Simulation summary

monoclinic AgTeO3 (P21/m) / r2SCAN + spin-orbit coupling / ratio of electrical conductivity to relaxation time at 900 K without doping 0.00036 ×10¹⁸ per Ω m s
tetragonal CdIn2SiAs4 (I-42m) / HSE06 + spin-orbit coupling / ratio of electrical conductivity to relaxation time at 600 K without doping 0.00035 ×10¹⁸ per Ω m s / ratio of electrical conductivity to relaxation time at 900 K without doping 0.015 ×10¹⁸ per Ω m s
tetragonal Bi2O2Se (I4/mmm) / HSE06 + spin-orbit coupling / ratio of electrical conductivity to relaxation time at 600 K without doping 0.0035 ×10¹⁸ per Ω m s / ratio of electrical conductivity to relaxation time at 900 K without doping 0.088 ×10¹⁸ per Ω m s
monoclinic AgGeSbO5 (C2/c) / r2SCAN + spin-orbit coupling (remark: The undoped crystal's own electrons and holes change the coefficient by 10 μV/K or more up to 10¹⁸ per cm³ at 600 K and up to 10²⁰ at 900 K, and the second set's often at heavier doping and lower temperature too. Those values, of which some even have their sign reversed, hang on the gap, and on giving electrons and holes the same relaxation time. r2SCAN usually makes a gap too narrow. HSE06 gives these bands a gap of 2.05 eV; The holes are so heavy that they may hop rather than move in bands, which the calculation assumes) / ratio of electrical conductivity to relaxation time at 600 K without doping 0.0043 ×10¹⁸ per Ω m s / ratio of electrical conductivity to relaxation time at 900 K without doping 0.11 ×10¹⁸ per Ω m s
orthorhombic intermetallic Nb5Ga13 (Cmmm) / HSE06 + spin-orbit coupling / ratio of electrical conductivity to relaxation time at 300 K without doping 180 ×10¹⁸ per Ω m s / ratio of electrical conductivity to relaxation time at 600 K without doping 180 ×10¹⁸ per Ω m s / ratio of electrical conductivity to relaxation time at 900 K without doping 180 ×10¹⁸ per Ω m s
orthorhombic Ca3SiO (Imma) / r2SCAN + spin-orbit coupling (remark: The undoped crystal's own electrons and holes change the coefficient by 10 μV/K or more up to 10¹⁸ per cm³ at 600 K and up to 10¹⁹ at 900 K, and the second set's often at heavier doping and lower temperature too. Those values hang on the gap, and on giving electrons and holes the same relaxation time. r2SCAN usually makes a gap too narrow. HSE06 gives these bands a gap of 0.58 eV) / undoped electrical conductivity over relaxation time along the c axis at 300 K 0.0046 ×10¹⁸ per Ω m s / undoped electrical conductivity over relaxation time along the c axis at 600 K 0.27 ×10¹⁸ per Ω m s / undoped electrical conductivity over relaxation time along the c axis at 900 K 1.3 ×10¹⁸ per Ω m s
tetragonal Hg3BeSe4 (mercury beryllium selenide) (I-42m) / r2SCAN + spin-orbit coupling (remark: The undoped crystal's own electrons and holes change the coefficient by 10 μV/K or more up to 10¹⁹ per cm³ at 600 K and up to 10¹⁹ at 900 K, and the second set's often at heavier doping and lower temperature too. Those values, of which some even have their sign reversed, hang on the gap, and on giving electrons and holes the same relaxation time. r2SCAN usually makes a gap too narrow. HSE06 gives these bands a gap of 0.71 eV) / intrinsic electrical conductivity in the a direction divided by the relaxation time at 300 K 0.0096 ×10¹⁸ per Ω m s / intrinsic electrical conductivity in the a direction divided by the relaxation time at 600 K 0.28 ×10¹⁸ per Ω m s / intrinsic electrical conductivity in the a direction divided by the relaxation time at 900 K 1.0 ×10¹⁸ per Ω m s / undoped electrical conductivity over relaxation time along the c axis at 300 K 0.0068 ×10¹⁸ per Ω m s / undoped electrical conductivity over relaxation time along the c axis at 600 K 0.21 ×10¹⁸ per Ω m s / undoped electrical conductivity over relaxation time along the c axis at 900 K 0.80 ×10¹⁸ per Ω m s
triclinic AgCu3In4Te8 (silver copper indium telluride) (P1) / r2SCAN + spin-orbit coupling (remark: The undoped crystal's own electrons and holes change the coefficient by 10 μV/K or more up to 10¹⁸ per cm³ at 600 K and up to 10¹⁹ at 900 K, and the second set's often at heavier doping and lower temperature too. Those values, of which some even have their sign reversed, hang on the gap, and on giving electrons and holes the same relaxation time. r2SCAN usually makes a gap too narrow. HSE06 gives these bands a gap of 0.75 eV) / smallest eigenvalue of the σ/τ tensor at zero doping and 300 K 0.0028 ×10¹⁸ per Ω m s / smallest eigenvalue of the σ/τ tensor at zero doping and 600 K 0.13 ×10¹⁸ per Ω m s / smallest eigenvalue of the σ/τ tensor at zero doping and 900 K 0.53 ×10¹⁸ per Ω m s
Cu2MoO4 (Fddd) / r2SCAN + spin-orbit coupling / intrinsic electrical conductivity in the a direction divided by the relaxation time at 900 K 0.00054 ×10¹⁸ per Ω m s / intrinsic electrical conductivity in the b direction divided by the relaxation time at 900 K 0.00055 ×10¹⁸ per Ω m s / undoped electrical conductivity over relaxation time along the c axis at 900 K 0.00063 ×10¹⁸ per Ω m s
cubic Ca2Sn (Fm-3m) / r2SCAN + spin-orbit coupling (remark: The undoped crystal's own electrons and holes change the coefficient by 10 μV/K or more up to 10¹⁸ per cm³ at 600 K and up to 10²⁰ at 900 K, and the second set's often at heavier doping and lower temperature too. Those values, of which some even have their sign reversed, hang on the gap, and on giving electrons and holes the same relaxation time. r2SCAN usually makes a gap too narrow. HSE06 gives these bands a gap of 0.93 eV) / ratio of electrical conductivity to relaxation time at 600 K without doping 0.0092 ×10¹⁸ per Ω m s / ratio of electrical conductivity to relaxation time at 900 K without doping 0.22 ×10¹⁸ per Ω m s
trigonal Ag2Sc2ZrS6 (silver scandium zirconium sulfide) (P-31m) / r2SCAN + spin-orbit coupling (remark: The undoped crystal's own electrons and holes change the coefficient by 10 μV/K or more up to 10¹⁸ per cm³ at 900 K, and the second set's often at heavier doping and lower temperature too. Those values hang on the gap, and on giving electrons and holes the same relaxation time. r2SCAN usually makes a gap too narrow. HSE06 gives these bands a gap of 1.69 eV) / ratio of electrical conductivity to relaxation time at 600 K without doping 0.00032 ×10¹⁸ per Ω m s / ratio of electrical conductivity to relaxation time at 900 K without doping 0.021 ×10¹⁸ per Ω m s
orthorhombic Cu2CdGeTe2S2 (Fmm2) / HSE06 + spin-orbit coupling / intrinsic electrical conductivity in the a direction divided by the relaxation time at 600 K 0.0052 ×10¹⁸ per Ω m s / intrinsic electrical conductivity in the a direction divided by the relaxation time at 900 K 0.12 ×10¹⁸ per Ω m s / intrinsic electrical conductivity in the b direction divided by the relaxation time at 600 K 0.0025 ×10¹⁸ per Ω m s / intrinsic electrical conductivity in the b direction divided by the relaxation time at 900 K 0.055 ×10¹⁸ per Ω m s / undoped electrical conductivity over relaxation time along the c axis at 600 K 0.0030 ×10¹⁸ per Ω m s / undoped electrical conductivity over relaxation time along the c axis at 900 K 0.062 ×10¹⁸ per Ω m s
In3VO7 (Cmcm) / r2SCAN + spin-orbit coupling / intrinsic electrical conductivity in the a direction divided by the relaxation time at 900 K 0.00028 ×10¹⁸ per Ω m s / intrinsic electrical conductivity in the b direction divided by the relaxation time at 900 K 0.00013 ×10¹⁸ per Ω m s / undoped electrical conductivity over relaxation time along the c axis at 900 K 0.00047 ×10¹⁸ per Ω m s
monoclinic Sc4GeTe4 (C2/m) / r2SCAN + spin-orbit coupling (remark: The undoped crystal's own electrons and holes change the coefficient by 10 μV/K or more up to 10²⁰ per cm³ at 300 K, up to 10²⁰ at 600 K and up to 10²⁰ at 900 K, and the second set's often at heavier doping and lower temperature too. Those values, of which some even have their sign reversed, hang on the overlap, and on giving electrons and holes the same relaxation time. r2SCAN can close a real gap. HSE06 gives these bands no gap) / ratio of electrical conductivity to relaxation time at 300 K without doping 40 ×10¹⁸ per Ω m s / ratio of electrical conductivity to relaxation time at 600 K without doping 42 ×10¹⁸ per Ω m s / ratio of electrical conductivity to relaxation time at 900 K without doping 45 ×10¹⁸ per Ω m s
orthorhombic SrMgGe (strontium magnesium germanide) (Pnma) / HSE06 + spin-orbit coupling / intrinsic electrical conductivity in the a direction divided by the relaxation time at 300 K 0.0011 ×10¹⁸ per Ω m s / intrinsic electrical conductivity in the a direction divided by the relaxation time at 600 K 0.097 ×10¹⁸ per Ω m s / intrinsic electrical conductivity in the a direction divided by the relaxation time at 900 K 0.64 ×10¹⁸ per Ω m s / intrinsic electrical conductivity in the b direction divided by the relaxation time at 300 K 0.0032 ×10¹⁸ per Ω m s / intrinsic electrical conductivity in the b direction divided by the relaxation time at 600 K 0.26 ×10¹⁸ per Ω m s / intrinsic electrical conductivity in the b direction divided by the relaxation time at 900 K 1.5 ×10¹⁸ per Ω m s
orthorhombic BaCuScTeSe2 (Cmcm) / r2SCAN + spin-orbit coupling (remark: The undoped crystal's own electrons and holes change the coefficient by 10 μV/K or more up to 10¹⁸ per cm³ at 600 K and up to 10¹⁹ at 900 K, and the second set's often at heavier doping and lower temperature too. Those values hang on the gap, and on giving electrons and holes the same relaxation time. r2SCAN usually makes a gap too narrow. HSE06 gives these bands a gap of 0.93 eV) / undoped electrical conductivity over relaxation time along the c axis at 300 K 8.7e-05 ×10¹⁸ per Ω m s / undoped electrical conductivity over relaxation time along the c axis at 600 K 0.030 ×10¹⁸ per Ω m s / undoped electrical conductivity over relaxation time along the c axis at 900 K 0.27 ×10¹⁸ per Ω m s
BiSiSe3 (R-3) / r2SCAN + spin-orbit coupling (remark: The undoped crystal's own electrons and holes change the coefficient by 10 μV/K or more up to 10¹⁸ per cm³ at 600 K and up to 10¹⁹ at 900 K, and the second set's often at heavier doping and lower temperature too. Those values hang on the gap, and on giving electrons and holes the same relaxation time. r2SCAN usually makes a gap too narrow. HSE06 gives these bands a gap of 0.72 eV) / ratio of electrical conductivity to relaxation time at 300 K without doping 3e-05 ×10¹⁸ per Ω m s / ratio of electrical conductivity to relaxation time at 600 K without doping 0.015 ×10¹⁸ per Ω m s / ratio of electrical conductivity to relaxation time at 900 K without doping 0.16 ×10¹⁸ per Ω m s
monoclinic CuBSeS (Cc) / r2SCAN + spin-orbit coupling / undoped electrical conductivity over relaxation time along the best-conducting direction at 900 K 0.00025 ×10¹⁸ per Ω m s / second-largest eigenvalue of the σ/τ tensor at zero doping and 900 K 0.00019 ×10¹⁸ per Ω m s / smallest eigenvalue of the σ/τ tensor at zero doping and 900 K 0.00013 ×10¹⁸ per Ω m s
orthorhombic Ba3SrSi2 (barium strontium silicide) (Pmc21) / r2SCAN + spin-orbit coupling (remark: The undoped crystal's own electrons and holes change the coefficient by 10 μV/K or more up to 10¹⁹ per cm³ at 600 K and up to 10²⁰ at 900 K, and the second set's often at heavier doping and lower temperature too. Those values, of which some even have their sign reversed, hang on the gap, and on giving electrons and holes the same relaxation time. r2SCAN usually makes a gap too narrow. HSE06 gives these bands a gap of 0.60 eV) / intrinsic electrical conductivity in the a direction divided by the relaxation time at 300 K 0.00062 ×10¹⁸ per Ω m s / intrinsic electrical conductivity in the a direction divided by the relaxation time at 600 K 0.089 ×10¹⁸ per Ω m s / intrinsic electrical conductivity in the a direction divided by the relaxation time at 900 K 0.58 ×10¹⁸ per Ω m s / intrinsic electrical conductivity in the b direction divided by the relaxation time at 300 K 0.00031 ×10¹⁸ per Ω m s / intrinsic electrical conductivity in the b direction divided by the relaxation time at 600 K 0.058 ×10¹⁸ per Ω m s / intrinsic electrical conductivity in the b direction divided by the relaxation time at 900 K 0.46 ×10¹⁸ per Ω m s
1T-ZrSe2 (P-3m1) / HSE06 + spin-orbit coupling / ratio of electrical conductivity to relaxation time at 600 K without doping 0.0041 ×10¹⁸ per Ω m s / ratio of electrical conductivity to relaxation time at 900 K without doping 0.11 ×10¹⁸ per Ω m s
tetragonal MgBeSn2As4 (magnesium beryllium tin arsenide) (I-4) / r2SCAN + spin-orbit coupling (remark: The undoped crystal's own electrons and holes change the coefficient by 10 μV/K or more up to 10¹⁸ per cm³ at 900 K, and the second set's often at heavier doping and lower temperature too. Those values hang on the gap, and on giving electrons and holes the same relaxation time. r2SCAN usually makes a gap too narrow. HSE06 gives these bands a gap of 1.20 eV) / intrinsic electrical conductivity in the a direction divided by the relaxation time at 600 K 0.0015 ×10¹⁸ per Ω m s / intrinsic electrical conductivity in the a direction divided by the relaxation time at 900 K 0.046 ×10¹⁸ per Ω m s / undoped electrical conductivity over relaxation time along the c axis at 600 K 0.00090 ×10¹⁸ per Ω m s / undoped electrical conductivity over relaxation time along the c axis at 900 K 0.027 ×10¹⁸ per Ω m s
Ba2ZnSb2 (Ibam) / r2SCAN + spin-orbit coupling (remark: The undoped crystal's own electrons and holes change the coefficient by 10 μV/K or more up to 10¹⁹ per cm³ at 600 K and up to 10¹⁹ at 900 K, and the second set's often at heavier doping and lower temperature too. Those values hang on the gap, and on giving electrons and holes the same relaxation time. r2SCAN usually makes a gap too narrow. HSE06 gives these bands a gap of 0.58 eV) / undoped electrical conductivity over relaxation time along the c axis at 300 K 0.00061 ×10¹⁸ per Ω m s / undoped electrical conductivity over relaxation time along the c axis at 600 K 0.10 ×10¹⁸ per Ω m s / undoped electrical conductivity over relaxation time along the c axis at 900 K 0.81 ×10¹⁸ per Ω m s
monoclinic AgAuTeSe3 (P21/m) / r2SCAN + spin-orbit coupling (remark: The undoped crystal's own electrons and holes change the coefficient by 10 μV/K or more up to 10¹⁹ per cm³ at 300 K, up to 10²⁰ at 600 K and up to 10²⁰ at 900 K, and the second set's often at heavier doping and lower temperature too. Those values hang on the overlap, and on giving electrons and holes the same relaxation time. r2SCAN can close a real gap. HSE06 gives these bands a gap of 0.28 eV) / smallest eigenvalue of the σ/τ tensor at zero doping and 300 K 1.2 ×10¹⁸ per Ω m s / smallest eigenvalue of the σ/τ tensor at zero doping and 600 K 3.0 ×10¹⁸ per Ω m s / smallest eigenvalue of the σ/τ tensor at zero doping and 900 K 5.3 ×10¹⁸ per Ω m s
CuScOSe (P4/nmm) / r2SCAN + spin-orbit coupling / intrinsic electrical conductivity in the a direction divided by the relaxation time at 900 K 0.0038 ×10¹⁸ per Ω m s / undoped electrical conductivity over relaxation time along the c axis at 900 K 0.0023 ×10¹⁸ per Ω m s